Simulation summary

r2SCAN+rVV10 run on hexagonal TaS2(0001)/perovskite GdScO3(001) interface finished: minimum atom–atom distance between film and substrate = 1.59 Å, dipole-induced potential shift at the interface = 1.07 eV
r2SCAN+rVV10 and r2SCAN run on BiIn3S6 (P21/m) finished: frequency of the strongest Raman-active phonon = 263 cm-1, percentage of the total Raman spectral area in the strongest line = 29, scattering efficiency of the strongest Raman-active phonon = 5200 ×10⁻⁹ per cm per sr, Raman scattering efficiency dS/dΩ summed over all modes = 18000 ×10⁻⁹ per cm per sr, mean optical dielectric constant = 8.40
DFT (r2SCAN) run on K2SrNb6Cl18 (No. 148) finished: hull distance = 0.0 meV atom⁻¹, E_coh per atom = 4.25 eV/atom, density ρ = 3.39 g/cm3
DFT (r2SCAN) run on MgZnIn (No. 216) finished: average DOS within approximately ±0.4 eV of the Fermi level = 0.334 states/eV per atom
DFT (r2SCAN) run on La3Au8Ge3 (No. 12) finished: number of 5d electrons per lanthanum atom in filled states = 2.2, DOS-weighted average of E − EF over occupied La 5d states = -3.05 eV, number of 4f electrons per lanthanum atom in filled states = 0.2, DOS-weighted average of E − EF over occupied La 4f states = -2.38 eV, number of 5d electrons per gold atom in filled states = 9.6, DOS-weighted average of E − EF over occupied Au 5d states = -4.81 eV
r2SCAN+rVV10 run on amorphous Hf87Ta13 oxide (remark: a learned potential made the glass) finished: ⟨Z*⟩ of Hf = 5.03 e, ⟨Z*⟩ of O = -2.47 e, ⟨Z*⟩ of Ta = 5.64 e
DFT (r2SCAN) run on KYbSiS4 (No. 4), at 600 K finished: κL along a = 0.78 W/m-K, b-axis lattice thermal conductivity = 0.63 W/m-K, κph ∥ c = 0.36 W/m-K
DFT (r2SCAN) run on Cs2CaRuH6 (No. 164) finished: principal component of the electric field gradient at the cesium site = 11.7 ×10²¹ V/m², EFG asymmetry (Cs) = 0.00, absolute value of eQV_zz/h at the cesium nucleus = 0.967 MHz, Cs NQR frequency ν_NQR (highest line) = 0.207 MHz, principal component of the electric field gradient at the calcium site = -10.8 ×10²¹ V/m², EFG asymmetry (Ca) = 0.00
r2SCAN+rVV10 run on Cs2TcI5Cl (No. 107) finished: net magnetization = 0.00 μB per atom
DFT (r2SCAN) run on DyPd15Sn4 (113) surface (No. 123) finished: surface energy σ = 1.42 J m⁻²
r2SCANh run on RbCuZrSe3 (No. 63) finished: heat of formation = -1.38 eV/atom
DFT (r2SCAN) run on Au4GaGe (No. 123) finished: principal component of the electric field gradient at the gallium site = -0.24 ×10²¹ V/m², EFG asymmetry (Ga) = 0.00, absolute value of eQV_zz/h at the gallium nucleus = 1.01 MHz, Ga NQR frequency ν_NQR (highest line) = 0.506 MHz, principal component of the electric field gradient at the germanium site = 0.42 ×10²¹ V/m², EFG asymmetry (Ge) = 0.00
r2SCAN+U and HSE06 run on SrV4O10 (No. 8) (remark: signs depend on the cell's orientation) finished: piezoelectric charge coefficient d11 = 15.9 pC/N, piezoelectric charge coefficient d12 = -6.1 pC/N, piezoelectric charge coefficient d13 = -6.1 pC/N, piezoelectric charge coefficient d15 = 10.2 pC/N, piezoelectric charge coefficient d24 = 1.1 pC/N, piezoelectric charge coefficient d26 = -0.3 pC/N
PBEsol+DMFT at 600 K run on Sr9Nb7O24 (R-3), double counting: following, bands: pbesol, kelvin: 600 finished: DMFT magnetic-ion character of the band-edge states (lesser of the two edge values, 0 if there is no gap or a broad band defines it) = 0.00 %
r2SCAN+rVV10 run on Ba3TaAs4 (No. 62) finished: number of 4p electrons per arsenic atom in filled states = 4.3, DOS-weighted average of E − EF over occupied As 4p states = -2.12 eV
DFT (r2SCAN) run on Rh3Zn2Ga (No. 123) finished: Rh 4d partial density of states at the Fermi level per eV per Rh atom = 0.50, Zn 3d partial density of states at the Fermi level per eV per Zn atom = 0.018, Ga 4s partial density of states at the Fermi level per eV per Ga atom = 0.017, Ga 4p partial density of states at the Fermi level per eV per Ga atom = 0.14
SevenNet-0 (machine-learned potential) run on Ti2Pt2Ni2InAl (No. 115), +1% uniaxial strain along [001] finished: frequency of the lowest Γ-point optical mode (negative values denote imaginary frequencies) = -51.63 cm-1
r2SCAN shifted to the HSE06 gap run on CaHf2TeO8 (No. 65) finished: refractive index at 589 nm for light polarized along a = 1.95, real part of the refractive index for E ∥ b at 589 nm = 1.93, c-axis refractive index at 589 nm = 2.02
r2SCAN+rVV10 run on NaSnP (No. 186), at 300 K finished: force from third-order IFCs as % of that from second-order IFCs at classical thermal displacements = 20, % of heat-carrying phonon scattering from 4ph processes = 15, 100 × κC/(κP + κC) = 2
DFT (r2SCAN) run on Au5Zn3In (No. 193) finished: Au 5d partial density of states at the Fermi level per eV per Au atom = 0.050, Zn 3d partial density of states at the Fermi level per eV per Zn atom = 0.004, In 5s partial density of states at the Fermi level per eV per In atom = 0.086, In 5p partial density of states at the Fermi level per eV per In atom = 0.24
DFT (r2SCAN) run on Mo2SbS2 (No. 11) (remark: metallic, and in good metals electrons carry most of the heat) finished: ratio of bulk modulus to shear modulus = 1.60, longitudinal sound velocity vL = 4.90 km/s, transverse sound velocity = 2.86 km/s, Debye velocity = 3.17 km/s, characteristic Debye temperature Θ = 353 K, amorphous limit of the lattice thermal conductivity = 0.82 W/m-K
DFT (r2SCAN) run on Y5RuIn4 (No. 123) finished: modulus of rigidity = 21.2 GPa, Young's modulus = 57.7 GPa, ν = 0.36, density ρ = 6.65 g/cm3, bulk modulus B = 69.0 GPa, universal anisotropy index A^U = 23
r2SCAN+rVV10 with HSE06 band edges run on InAsS3 (Pnma), interstitial H (remark: further charges may be stable) finished: (+/-) defect level above the top of the valence band = 1.54 eV, (+/-) defect level below the bottom of the conduction band = 0.12 eV
hybrid DFT (HSE06) run on Sr5V3O13 (No. 176) finished: calculated electronic band gap = 3.48 eV